Simulation summary

Sr2PbZr3F18 [Immm] was studied in r2SCAN meta-GGA (remark: doubtful: two programs disagree under PBEsol), where its electron band mass equals 3.66 m0.
Within r2SCAN+rVV10, YSbS3 [No. 11] (at T = 300 K) is found to have a κ_L,a of 3.2 W m-1 K-1, a lattice thermal conductivity along the b axis of 5.4 W m-1 K-1 and a lattice thermal conductivity κ_l in the c direction of 2.5 W m-1 K-1.